DFT results

1. La$_2$CoN$_3$ (space group Immm): r2SCAN magnetic moment per formula unit 2.13 μB
2. Zr$_5$FeAu$_2$ (space group Fmmm): r2SCAN magnetic moment per formula unit 0.00 μB
3. Li2Cr2TeO6 (space group C2/m): PBE+U magnetic moment per formula unit 0.00 μB
4. ThCr2Si2-type SrCo$_2$Si$_2$: PBE magnetic moment per formula unit 0.00 μB
5. Ta3MnFe8 (space group R3m): r2SCAN magnetic moment per formula unit 19.74 μB
6. Pb$_2$VO$_4$ (space group I4/mmm): r²SCAN+rVV10 (remark: other calculations of this phase find no net moment) magnetic moment per formula unit 1.00 μB
7. Mg$_3$In$_2$Se$_6$ (space group C2/m): r2SCAN magnetic moment per formula unit 0.00 μB
8. Fe$_3$AlB$_4$ (space group Pmmm): r2SCAN magnetic moment per formula unit 5.13 μB